At the DFT-r2SCAN level, SrPdPt2Ga4 (R-3m) (remark: metallic, and in good metals electrons carry most of the heat) shows a bulk over shear modulus of 2.48, a longitudinal sound speed of 3.69 km/s, a transverse sound speed of 1.89 km/s, a mean sound speed of 2.12 km/s, a Debye temperature of 238 K and a minimum lattice thermal conductivity of 0.59 W/(m K). At the DFT-r2SCAN level, orthorhombic Sc7AsS5 (Cmcm) shows a shear modulus of 56.1 GPa, a Young's modulus of 142 GPa, a Poisson ratio of 0.27, a density of 3.81 g/cm³, a hydrostatic bulk modulus of 102 GPa and a universal anisotropy index of 0.29. At the DFT-r2SCAN level, Sc4TiNi5 (P4/mmm) shows a density of 5.71 g/cm³, an energy above competing phases of 21 meV/atom, a cohesive energy of 4.85 eV/atom and a states at Fermi level of 0.78 per eV per atom. According to r2SCAN+rVV10, NaAgPbBr4 (Imma) has a calculated band gap of 3.07 eV.